Computed values

* rhombohedral K2Mg(SeO3)2 (R-3m): DFT-r2SCAN square root of the c-axis mean-square displacement (MSD) of K at 298 K 0.110 angstrom, u_rms,⊥c(K, 298 K) 0.151 angstrom, square root of the c-axis mean-square displacement (MSD) of Mg at 298 K 0.101 angstrom, u_rms,⊥c(Mg, 298 K) 0.085 angstrom, square root of the c-axis mean-square displacement (MSD) of Se at 298 K 0.089 angstrom, u_rms,⊥c(Se, 298 K) 0.084 angstrom
* monoclinic CaTiO3 (P21/c): DFT-r2SCAN √⟨u_a²⟩ of Ca at 298 K 0.082 angstrom, b-axis RMS displacement of Ca at 298 K 0.075 angstrom, square root of the c-axis mean-square displacement (MSD) of Ca at 298 K 0.101 angstrom, √⟨u_a²⟩ of Ti at 298 K 0.067 angstrom, b-axis RMS displacement of Ti at 298 K 0.067 angstrom, square root of the c-axis mean-square displacement (MSD) of Ti at 298 K 0.068 angstrom